First-principles data

Calculations on KYb(CO3)2 (space group C2/c) with DFT (r2SCAN) yield an effective density of states at the valence band edge at 300 K of 1.1e+20 cm^-3, an energy separation to the next valence band of the same spin of 0.05 eV and a depth of the opposite-spin valence-band top below the VBM of 0.18 eV.
With r2SCAN+U, we obtain for Y2NiPtO6 (space group P21/c) an effective density of states at the valence band edge at 300 K of 3.9e+19 cm^-3, an energy separation to the next valence band of the same spin of 0.00 eV and a depth of the opposite-spin valence-band top below the VBM of 0.19 eV.
Calculations on PbNiCr2O8 (space group P-3m1) with r2SCAN+U yield an effective density of states at the valence band edge at 300 K of 5.5e+20 cm^-3, an energy separation to the next valence band of the same spin of 0.00 eV and a depth of the opposite-spin valence-band top below the VBM of 0.06 eV.
Calculations on ZnTi2(PO4)3 (space group R-3c) with r2SCAN+U yield an effective density of states at the valence band edge at 300 K of 3.1e+20 cm^-3, an energy separation to the next valence band of the same spin of 0.00 eV and a depth of the opposite-spin valence-band top below the VBM of 2.77 eV.
Calculations on La2CuFeO6 (space group R-3) with r2SCAN+U yield an effective density of states at the valence band edge at 300 K of 4.5e+19 cm^-3, an energy separation to the next valence band of the same spin of 0.06 eV and a depth of the opposite-spin valence-band top below the VBM of 0.33 eV.
Calculations on Li2GdScF8 (space group I-4) with DFT (r2SCAN) yield an effective density of states at the valence band edge at 300 K of 1.3e+21 cm^-3, an energy separation to the next valence band of the same spin of 0.04 eV and a depth of the opposite-spin valence-band top below the VBM of 0.39 eV.
With r2SCAN+U, we obtain for La3CoO6 (space group Cmc21) an effective density of states at the valence band edge at 300 K of 4.7e+20 cm^-3, an energy separation to the next valence band of the same spin of 0.00 eV and a depth of the opposite-spin valence-band top below the VBM of 0.24 eV.
Calculations on NaNiRhCl6 (space group P-31c) with r2SCAN+U yield an effective density of states at the valence band edge at 300 K of 7e+20 cm^-3, an energy separation to the next valence band of the same spin of 0.00 eV and a depth of the opposite-spin valence-band top below the VBM of 0.03 eV.